SrZnIn3 (space group Fmm2) by PET-OMat-S (machine-learned potential) → cell volume V 537.1 Å³, number of formula units Z 4